PET-OMAD-S (machine-learned potential) predicts that Ga5AlAs6 in Pmm2, #25 has a cell volume V (12 atoms) of 273.1 Å³ and a volume per atom of 22.76 Å³.
rev-vdW-DF2 gives SrPb2BiAuS5 in Cm a cell volume V of 526.0 Å³, a number of atoms in the cell of 20 and a volume per atom of 26.30 Å³.